DFT results

magnesium monosulfide [R3m] / PBEsol / volume of the conventional unit cell (hexagonal axes) 406.1 Å³ / number of atoms in the cell 18
MnCoPd3Fe3 [Pmm2] / PBE / cell volume 108.6 Å³ / number of formula units Z 1
Fe$_2$Ni$_7$ [P$\bar{6}$2m] / PBEsol / unit cell volume (9 atoms) 95.66 Å³
Sr$_2$LaLuF$_{10}$ [C2] / SevenNet-0 (machine-learned potential) / cell volume V 407.5 Å³ / number of formula units Z 2
NiPtSe$_2$ [P$\bar{3}$m1] / MACE-MPA-0 (machine-learned potential) / cell volume V (4 atoms) 70.46 Å³
Pa$_2$GeAs$_2$ [P4/nmm] / r2SCAN / cell volume V (Z = 2) 228.1 Å³
Sn2CSi [P3m1] / PBEsol / unit cell volume 153.4 Å³ / number of formula units Z 2 / volume per atom 19.18 Å³
copper tetraborate [Cmcm] / r2SCAN+U / unit-cell volume (Z = 4) 357.6 Å³ / volume per atom 7.450 Å³
In$_2$AlPAs$_2$ [Imm2] / PET-OMat-S (machine-learned potential) / volume of the unit cell 315.4 Å³ / number of formula units Z 2
Th$_2$CdZnAs$_2$N$_2$ [Pccm] / r2SCAN+rVV10 / unit cell volume 311.2 Å³ / number of formula units Z 2
V4Ir5Ga [P4/mmm] / r2SCAN / unit-cell volume (Z = 1) 137.7 Å³
SrMgAlNbO6 [F-43m] / SevenNet-0 (machine-learned potential) / volume of the conventional unit cell (40 atoms) 468.7 Å³ / volume per atom 11.72 Å³
rock-salt CrN [Fm-3m] / r2SCAN / volume of the unit cell 71.04 Å³ / number of formula units Z 4
TeSe$_3$ [Im$\bar{3}$m] / SevenNet-l3i5 (machine-learned potential) / cell volume 197.8 Å³ / number of formula units Z 2
CdZnS$_2$ [P3m1] / Stillinger-Weber (force field) / volume of the conventional unit cell 265.8 Å³ / number of formula units Z 3
Na2OsNbO6 [P21/c] / HSE06 / unit cell volume 227.2 Å³ / number of formula units Z 2 / volume per atom 11.36 Å³
orthorhombic disilver chromate / BLYP (remark: it relaxed far from the starting structure) / cell volume (Z = 4) 439.3 Å³
LaPdGe$_2$Sn [I4mm] / LDA / conventional cell volume 210.0 Å³ / number of formula units Z 2
Pb$_2$MgGeS$_4$ [Pmm2] / r2SCAN / conventional cell volume 181.9 Å³ / number of atoms in the cell 8
LiLaS$_2$ [R3m] / r2SCAN / volume of the unit cell (hexagonal axes) 298.5 Å³ / number of formula units Z 3
BaPbF$_4$ [P4/nmm] / HSE06+D3 / volume of the unit cell 207.0 Å³ / number of formula units Z 2 / volume per atom 17.25 Å³
Hf$_4$C$_3$N [Pm$\bar{3}$m] / LDA / unit cell volume 94.25 Å³ / number of formula units Z 1
cubic titanium(IV) bromide / MACE-MPA-0 (a learned potential that was trained on PBE), at its own relaxed structure and not DFT's / unit cell volume (40 atoms) 2042 Å³ / volume per atom 51.06 Å³
NiCuBe$_2$ [Fm$\bar{3}$m] / r2SCAN / cell volume (Z = 4) 145.9 Å³
MgYRh$_2$SnSi [C2/m] / PET-OMat-S (machine-learned potential) / unit-cell volume (24 atoms) 445.8 Å³
Ba2CaPbTi4O12 [Fmm2] / r2SCAN+rVV10 / unit cell volume 989.1 Å³ / number of atoms in the cell 80 / volume per atom 12.36 Å³
B$_4$P$_2$AsSb [P3m1] / r2SCAN / cell volume V (8 atoms) 109.8 Å³
ordered Sc$_{0.5}$Ga$_{0.5}$N [R3m] / MACE-MPA-0 (machine-learned potential) / unit cell volume (hexagonal axes, 24 atoms) 316.6 Å³
ordered Cd$_{0.25}$Zn$_{0.75}$Te [P$\bar{4}$3m] / Stillinger-Weber (force field) / conventional cell volume 237.5 Å³ / number of atoms in the cell 8 / volume per atom 29.68 Å³
YAu$_3$P$_2$ [P$\bar{3}$m1] / r2SCAN+rVV10 / unit cell volume 112.6 Å³ / number of formula units Z 1
In2Sb2Te5 [P-3m1] / r2SCAN+rVV10 / conventional cell volume (9 atoms) 309.9 Å³
ordered In$_{0.25}$Al$_{0.75}$Sb$_{0.5}$As$_{0.5}$ [R3m] / HSE06 / conventional cell volume (hexagonal axes) 658.4 Å³ / number of atoms in the cell 24